First-principles data

We ran HSE06 on Ba2SrFe2O6 [I4/mmm] and found that its largest absolute integrated magnetization in any Fe atomic sphere is 3.80 μ_B and its largest absolute integrated magnetization in any O atomic sphere is 0.20 μ_B.

We ran r2SCAN+rVV10 on K₂MgTe₄Th [P2/m] and found that its conduction-band density-of-states effective mass is 1.3 m0, its effective density of states for electrons at T = 300 K is 3.5e+19 cm⁻³, its energy separation between the two lowest conduction bands is 0.93 eV, its hole effective mass is 0.90 m0, its hole density-of-states effective mass is 1.7 m0 and its NV (300 K) is 5.5e+19 cm⁻³.

When In₂Pu [Cmmm] (biaxial ε∥ = +1.5%, (100) plane) is calculated with TASK (remark: not the ground state), the density of electronic states g(E) within roughly 0.4 eV on either side of the Fermi level is 1.445 states/eV per atom and the maximum local spin moment is 5.625 μ_B.

When AlCS₂Ta₂ [P6₃/mmc] is calculated with r2SCAN+rVV10, the magnetic moment per atom is 0.00 μB per atom.

When AsMgSbSr₂ [Cmc2₁] (calculated at 300 K) is calculated with r2SCAN+rVV10, the a-axis phonon thermal conductivity κph is 3.7 W/m-K, the b-axis lattice thermal conductivity is 2.0 W/m-K and the κL along c is 2.7 W/m-K.

We ran r2SCAN on Pd7Ge2Bi [I4/mmm] and found that its reflectance at a wavelength of 450 nm is 52 %, its reflectance at a wavelength of 550 nm is 59 %, its reflectance at a wavelength of 633 nm is 60 % and its reflectance at a wavelength of 650 nm is 60 %.

We ran r2SCAN on η2-AlCu [C2/m] and found that its average linear thermal expansion coefficient at 1000 K is 14.2 ×10⁻⁶ K⁻¹.

We ran r2SCAN on the 193Ir Mössbauer spectrum of Co3Ni12Ir [P4/mmm] and found that its Ir IS vs. Ir metal is 0.67 mm/s.

When Mg2SnZnO4 [P2/m] (at 4 GPa) is calculated with HSE06, the longest Zn bond length in the first coordination shell is 2.133 angstrom and the (V − V0)/V0 is -3.003 %.

We ran r2SCAN on C₃CaPd₅ [P3̄] (remark: the magnetic order is undecided) and found that its largest atomic magnetic moment is 0.22 μ_B, its μ0M is 0.03 T, its magnitude of the spin polarisation of the Fermi-level density of states is 12 % and its min(E_non-FM) − EFM is 0.0 meV per magnetic atom.

When Zr4CN [I41md] is calculated with r2SCAN, the volume is 16.6 Å³/atom.

When F₆InKPb [Imma] is calculated with r2SCAN shifted to the HSE06 gap, the index of refraction along a at a wavelength of 589 nm is 1.58, the n (E ∥ b, λ = 589 nm) is 1.55 and the refractive index at 589 nm for light polarized along c is 1.57.

We ran r2SCAN on Ga₄Mg₇ [P6̄m2] and found that its width of the energy range where the principal components of Re ε differ in sign is 0.19 eV and its average interband ε₂ between 800 and 2500 nm is 33.

We ran r2SCAN on BiO₃Sr [R3̄] and found that its abs(CQ) for O is 6.34 MHz and its highest O NQR frequency is 1.90 MHz.

We ran r2SCAN on AlHfRu [Cmcm] (remark: metallic, and in good metals electrons carry most of the heat) and found that its K/G is 2.26, its longitudinal wave speed cL is 5.21 km s⁻¹, its sound velocity vT (shear mode) is 2.75 km s⁻¹, its average speed of sound is 3.07 km s⁻¹, its Debye temperature (ΘD) is 357 K and its κ_min is 0.91 W/m-K.

We ran r2SCAN with HSE06 band edges on the Ge vacancy (V(Ge)) in stillwellite-type BGeLaO₅ [P3₁] and found that its charge-state transition level (+2/+1) referenced to the VBM is 1.36 eV, its charge-state transition level (+2/+1) under the CBM is 4.73 eV, its charge-state transition level (+1/0) referenced to the VBM is 1.94 eV, its charge-state transition level (+1/0) under the CBM is 4.16 eV, its charge-state transition level (0/-1) referenced to the VBM is 2.29 eV and its charge-state transition level (0/-1) under the CBM is 3.80 eV.

We ran HSE06 on AgInRh₂ [P4/mmm] and found that its calculated electronic band gap is 0.00 eV.

When OPb₂Zr₆ [P4/mnc] is calculated with r2SCAN, the real part of the dielectric function at 633 nm is 0.38 and the optical dielectric constant (imaginary part, 633 nm) is 16.

When FeRu3Ga2 [P4/mmm] is calculated with r2SCAN, the magnetic moment per atom is 0.00 μB per atom.

We ran r2SCAN+rVV10 on ScSe₄Sr₂Y [P2/m] and found that its Sr 4d PDOS at EF (states/eV/Sr atom) is 0.34, its Y 4d PDOS at EF (states/eV/Y atom) is 0.85, its Sc 3d PDOS at EF (states/eV/Sc atom) is 1.55 and its Se 4p PDOS at EF (states/eV/Se atom) is 0.058.

We ran r2SCAN on SrAu12 [I4/mmm] and found that its total DOS at the Fermi energy calculated with SOC is 0.24 per eV per atom.

We ran r2SCAN+U on O₂TeV [C2/m] (remark: has imaginary modes; without LO-TO splitting) and found that its maximum zone-center phonon frequency (no LO-TO splitting) is 483 cm⁻¹.

When HgTe₅Zn₄ [R3m] is calculated with HSE06, the lowest ω_opt(Γ) (< 0 if imaginary) is 23.26 cm⁻¹.

When half-Heusler CoMnSb (non-spin-polarized) is calculated with r2SCAN, the E_f is 0.55 eV per atom.